Q: What does r2SCAN+rVV10 give for BaO4W in #14?
A: The total magnetic moment is 0.00 μB/formula unit.

Task: estimate the DFT-r2SCAN result for Mn2Se4Sn in #121.
Answer: magnetic moment 0.00 μB/formula unit

Task: estimate the DFT-r2SCAN result for CaDy14S18Se6Zr in #5 (remark: 4f moments left out).
Answer: magnetic moment 0.00 μB per formula unit

Q: What does DFT-r2SCAN give for AgAs5Ga2Si2 in #9?
A: The magnetic moment is 0.00 μB/formula unit.